- Cu2MnGeTe2S2 [Fmm2, no. 42]: r2SCAN field gradient Vzz (Te) 50.4 ×10²¹ V/m², field gradient's asymmetry (Te) 0.30, field gradient Vzz (S) 11.9 ×10²¹ V/m², field gradient's asymmetry (S) 0.38, quadrupole coupling size (S) 20.0 MHz, highest NQR line (S) 10.3 MHz
- FrClF4 [C2/c]: r2SCAN hole mass (at 6° from c) 7.2 m_e, hole mass (along b) 18 m_e, hole mass (at 6° from the normal to the bc plane) 31 m_e
- Ca2Sn [Pnma]: r2SCAN electron Frohlich coupling 0.436, electron polaron binding 8.7 meV, electron polaron mass 0.28 m_e, hole Frohlich coupling 0.526, hole polaron binding 11 meV, hole polaron mass 0.38 m_e
- TlInP2Se6 [P-1, no. 2], on the r2SCAN+rVV10 structure: evGW0 computed band gap 2.59 eV
- MoNiB2 [Pnma, no. 62]: r2SCAN elastic constant (C11) 539 GPa, elastic constant (C12) 217 GPa, elastic constant (C13) 155 GPa, elastic constant (C22) 529 GPa, elastic constant (C23) 206 GPa, elastic constant (C33) 344 GPa
- magnesium orthogermanate (Mg2GeO4) [Imma, no. 74]: r2SCAN hole mass (along a) 1.9 m_e, hole mass (along c) 7.3 m_e, hole mass (along b) 13 m_e
- Ca5Au2 [C2/c]: r2SCAN states at the Fermi level per eV per atom of its element (Ca 3d) 0.60, states at the Fermi level per eV per atom of its element (Au 5d) 0.036
- sodium aurate (NaAuO2) [Cmcm, no. 63]: r2SCAN volume 13.3 Å³ per atom